Calculated properties

Compound	Space group	Method	Energy above competing phases [meV/atom]
Be₂MnO₃	No. 36	r²SCAN+U	42